At the DFT (r2SCAN) level, RuGa₂ (#139) shows an entropy S at T = 298.15 K of 91.62 J/(mol K).

According to DFT (r2SCAN), PuRh2Si2 (I4/mmm) has an energy above the ground-state hull of 0.0 meV atom⁻¹, a cohesion energy of 5.74 eV per atom, a density of states at the Fermi level of 0.52 per eV per atom, a Sommerfeld constant without mass enhancement of 6.10 mJ/(mol K²), a density of 10.14 g/cm^3 and a DFT+SOC formation energy of -1.046 eV per atom.